Simulation summary

compound; space group; functional; remark; result
AgLa₂S₅Y; Cmc2₁, orthorhombic; r2SCAN shifted to the HSE06 gap; -; "refractive index at long wavelengths 2.69; electronic permittivity 7.25; refractive index at 589 nm 2.92; birefringence at long wavelengths 0.044; birefringence at 589 nm 0.046; onset of direct absorption at 1 per μm 1.65 eV"
F₆Na₂Te; P312, trigonal; PBEsol; doubtful; "mean distance to the nearest neighbour 2.141 Å; lattice constant a 5.780 Å; lattice constant c 4.776 Å"